Task: estimate the r²SCAN result for FeCo4Al [C2/m].
Answer: total magnetic moment 9.7 μB per formula unit

Q: What does vdW-DF3-opt2 give for Y3C [Immm]?
A: The magnetic moment is 0.00 μB/formula unit.

Task: estimate the r²SCAN result for BaSr2FeO5 [Immm] (remark: doubtful).
Answer: total spin moment per formula unit 4.00 μB

Task: estimate the r2SCAN+U result for MnNpCl5 [C2/c].
Answer: total magnetic moment 0.00 μB per formula unit

Task: estimate the r2SCAN+rVV10 result for HgAlSiSb3 [P4/nmm].
Answer: total magnetic moment 0.00 μB per formula unit

Task: estimate the r²SCAN result for SnBr2 [C2/c].
Answer: magnetic moment per formula unit 0.00 μB

Task: estimate the vdW-DF3-opt2 result for Pb2SnAs2 [R-3m].
Answer: net moment 0.00 μB/formula unit

Q: What does PBEsol+SOC give for CoNi2In [P4/mmm] (remark: another spin order may be lower)?
A: The net magnetic moment is 2.03 μB per formula unit.